First-principles data

r2SCAN meta-GGA run on CoIr2Te6 (C2/m) finished: energy above the convex hull = 12 meV per atom, crystal binding energy relative to isolated atoms = 3.90 eV atom⁻¹, DOS at the Fermi level = 0.26 per eV per atom, γ_bare = 5.49 mJ/(mol K²), D_calc = 9.44 g/cc, E_form (SOC) = -0.260 eV atom⁻¹
r2SCAN meta-GGA run on MgZr3 (Pmmn, orthorhombic) finished: energy above the convex hull = 63 meV per atom, crystal binding energy relative to isolated atoms = 4.64 eV atom⁻¹, DOS at the Fermi level = 0.83 per eV per atom, γ_bare = 7.80 mJ/(mol K²), D_calc = 5.44 g/cc
r2SCAN meta-GGA run on Ba2Sr3Ge3Si4 (P-62m, hexagonal) finished: energy above the convex hull = 2 meV per atom, crystal binding energy relative to isolated atoms = 3.90 eV atom⁻¹, DOS at the Fermi level = 0.24 per eV per atom, γ_bare = 6.8 mJ/(mol K²), D_calc = 4.42 g/cc
r2SCAN meta-GGA run on YHfNi10 (Pmmm) finished: energy above the convex hull = 34 meV per atom, crystal binding energy relative to isolated atoms = 5.03 eV atom⁻¹, DOS at the Fermi level = 0.71 per eV per atom, γ_bare = 20.2 mJ/(mol K²), D_calc = 9.24 g/cc, E_form (SOC) = -0.278 eV atom⁻¹
r2SCAN meta-GGA run on Gd3CoAl3Ge2 (P-62m) finished: energy above the convex hull = 0.0 meV per atom, crystal binding energy relative to isolated atoms = 4.65 eV atom⁻¹, DOS at the Fermi level = 0.23 per eV per atom, γ_bare = 4.95 mJ/(mol K²), D_calc = 7.12 g/cc
r2SCAN meta-GGA run on LaPd2Au3 (P6/mmm, hexagonal) finished: energy above the convex hull = 55 meV per atom, crystal binding energy relative to isolated atoms = 4.37 eV atom⁻¹, DOS at the Fermi level = 0.24 per eV per atom, γ_bare = 3.36 mJ/(mol K²), D_calc = 13.13 g/cc, E_form (SOC) = -0.657 eV atom⁻¹
r2SCAN meta-GGA run on ordered Fe7Ga0.5Al0.5 (Cmmm, orthorhombic) finished: energy above the convex hull = 23 meV per atom, crystal binding energy relative to isolated atoms = 4.55 eV atom⁻¹, DOS at the Fermi level = 0.54 per eV per atom, γ_bare = 10.24 mJ/(mol K²), D_calc = 7.64 g/cc
r2SCAN meta-GGA run on Ca2PtIn (P4/mmm, tetragonal) finished: energy above the convex hull = 81 meV per atom, crystal binding energy relative to isolated atoms = 3.80 eV atom⁻¹, DOS at the Fermi level = 0.46 per eV per atom, γ_bare = 4.32 mJ/(mol K²), D_calc = 6.62 g/cc, E_form (SOC) = -0.713 eV atom⁻¹
r2SCAN+rVV10 run on BaAuSb (I41md) finished: energy above the convex hull = 47 meV per atom, crystal binding energy relative to isolated atoms = 3.96 eV atom⁻¹, DOS at the Fermi level = 0.03 per eV per atom, γ_bare = 0.24 mJ/(mol K²), D_calc = 8.22 g/cc, E_form (SOC) = -1.017 eV atom⁻¹
r2SCAN meta-GGA run on Nb5VW4 (P4/mmm, tetragonal) finished: energy above the convex hull = 46 meV per atom, crystal binding energy relative to isolated atoms = 6.88 eV atom⁻¹, DOS at the Fermi level = 0.79 per eV per atom, γ_bare = 18.5 mJ/(mol K²), D_calc = 12.42 g/cc, E_form (SOC) = -0.004 eV atom⁻¹
r2SCAN meta-GGA run on Ba2Pd5As4 (Fmmm, orthorhombic) finished: energy above the convex hull = 64 meV per atom, crystal binding energy relative to isolated atoms = 4.02 eV atom⁻¹, DOS at the Fermi level = 0.38 per eV per atom, γ_bare = 10.0 mJ/(mol K²), D_calc = 7.71 g/cc
r2SCAN meta-GGA run on TaCoNi6 (P4/mmm, tetragonal) finished: energy above the convex hull = 48 meV per atom, crystal binding energy relative to isolated atoms = 5.20 eV atom⁻¹, DOS at the Fermi level = 0.74 per eV per atom, γ_bare = 14.00 mJ/(mol K²), D_calc = 10.82 g/cc, E_form (SOC) = -0.132 eV atom⁻¹
r2SCAN meta-GGA run on Sc5HfN5 (C2/m, monoclinic) finished: energy above the convex hull = 28 meV per atom, crystal binding energy relative to isolated atoms = 6.56 eV atom⁻¹, DOS at the Fermi level = 0.28 per eV per atom, γ_bare = 7.3 mJ/(mol K²), D_calc = 5.71 g/cc, E_form (SOC) = -1.970 eV atom⁻¹
r2SCAN meta-GGA run on Ta2NbGa (P4/mmm, tetragonal) finished: energy above the convex hull = 92 meV per atom, crystal binding energy relative to isolated atoms = 6.49 eV atom⁻¹, DOS at the Fermi level = 0.49 per eV per atom, γ_bare = 4.60 mJ/(mol K²), D_calc = 12.7 g/cc, E_form (SOC) = -0.194 eV atom⁻¹
r2SCAN meta-GGA run on NiGaSi (P4/nmm, tetragonal) finished: energy above the convex hull = 0.0 meV per atom, crystal binding energy relative to isolated atoms = 4.43 eV atom⁻¹, DOS at the Fermi level = 0.30 per eV per atom, γ_bare = 2.10 mJ/(mol K²), D_calc = 6.28 g/cc
r2SCAN meta-GGA run on Ti2Ge (P63/mmc, hexagonal) finished: energy above the convex hull = 63 meV per atom, crystal binding energy relative to isolated atoms = 5.02 eV atom⁻¹, DOS at the Fermi level = 0.08 per eV per atom, γ_bare = 0.60 mJ/(mol K²), D_calc = 5.96 g/cc